{"compound": "tetragonal In2P4SnZn", "space_group": "I-42m", "method": "PBEsol+D3(BJ)", "cell volume V [Å³]": 371.1, "number of atoms in the cell": 16}
{"compound": "orthorhombic ordered NbW0.5Mo0.5O4", "space_group": "Pmmm", "method": "GGA-PBEsol", "unit cell volume (12 atoms) [Å³]": 135.6}
{"compound": "Sn2Ge4SiC", "space_group": "Fmm2", "method": "SevenNet-l3i5 (machine-learned potential)", "volume of the unit cell [Å³]": 728.5, "number of atoms in the cell": 32}
{"compound": "orthorhombic HfMoSi4", "space_group": "Cmme", "method": "optB88-vdW", "volume of the conventional unit cell (24 atoms) [Å³]": 366.8}
{"compound": "tetragonal Ge6Si5Ta", "space_group": "P-4m2", "method": "PET-OMAD-S (machine-learned potential)", "conventional cell volume (12 atoms) [Å³]": 261.3, "volume per atom [Å³]": 21.78}
{"compound": "CrVO4-type InO4P", "method": "PET-OMAD-S (machine-learned potential)", "unit cell volume [Å³]": 293.8, "number of atoms in the cell": 24, "volume per atom [Å³]": 12.24}
{"compound": "orthorhombic ordered Cd0.25Mg0.75Se0.25Te0.5S0.25", "space_group": "Pmm2", "method": "PET-MAD-S 1.6 (machine-learned potential)", "volume of the conventional unit cell [Å³]": 233.9, "number of atoms in the cell": 8, "volume per atom [Å³]": 29.24}
{"compound": "monoclinic Au2InSn", "space_group": "Pm", "method": "MACE-MPA-0 (machine-learned potential)", "unit cell volume [Å³]": 89.05, "number of atoms in the cell": 4}
{"compound": "rhombohedral Be3CdSTe3", "space_group": "R3m", "method": "GGA-PBEsol", "unit cell volume (hexagonal axes, Z = 3) [Å³]": 543.7}
{"compound": "tetragonal Nd10OSe14", "space_group": "I41/acd", "method": "r2SCANh", "unit-cell volume (200 atoms) [Å³]": 5130}
{"compound": "cubic Se3TeZn4", "space_group": "P-43m", "method": "r2SCAN+D3(BJ)", "unit-cell volume [Å³]": 188.8, "number of formula units Z": 1}
{"compound": "InGaAlP3", "space_group": "Imm2", "method": "PET-OMAD-S (machine-learned potential)", "volume of the conventional unit cell (Z = 2) [Å³]": 262.7}
{"compound": "cubic O3P2", "space_group": "Fd-3m", "method": "rev-vdW-DF2", "unit cell volume [Å³]": 1328, "number of atoms in the cell": 80}
{"compound": "monoclinic Ga4Ge2Mn3", "space_group": "C2", "method": "r²SCAN", "cell volume [Å³]": 542.2, "number of formula units Z": 4}
{"compound": "cubic Fe4HfLu", "space_group": "F-43m", "method": "r²SCAN", "conventional cell volume [Å³]": 359.8, "number of atoms in the cell": 24}
{"compound": "cubic In2IrRh", "space_group": "Fm-3m", "method": "GGA-PBEsol", "unit cell volume [Å³]": 262.4, "number of formula units Z": 4}
{"compound": "monoclinic ordered Ta0.5Nb0.5P", "space_group": "Cc", "method": "GGA-PBEsol", "unit cell volume [Å³]": 496.3, "number of atoms in the cell": 32}
{"compound": "Cs3Pb2F11", "space_group": "I4/mmm", "method": "r²SCAN", "conventional cell volume (32 atoms) [Å³]": 721.3}
{"compound": "trigonal Sb2Se3", "space_group": "P-3m1", "method": "PBEsol+D3(BJ)", "unit cell volume (Z = 1) [Å³]": 128.9}
{"compound": "orthorhombic BiMg2MnO6", "space_group": "Cmcm", "method": "r2SCAN+U", "conventional cell volume (Z = 4) [Å³]": 522.0}
{"compound": "orthorhombic CoPTa2", "space_group": "Amm2", "method": "r²SCAN", "volume of the unit cell [Å³]": 113.7, "number of formula units Z": 2}
{"compound": "orthorhombic AlBi2Ga", "space_group": "Pmm2", "method": "GGA-PBEsol", "unit-cell volume [Å³]": 382.7, "number of formula units Z": 3}
{"compound": "Heusler MnNi2Sb", "method": "GGA-PBEsol", "cell volume V (Z = 4) [Å³]": 212.8, "volume per atom [Å³]": 13.30}
{"compound": "triclinic Ba3O9Pb2Te", "space_group": "P-1", "method": "r²SCAN", "unit cell volume (Z = 2) [Å³]": 483.3, "volume per atom [Å³]": 16.11}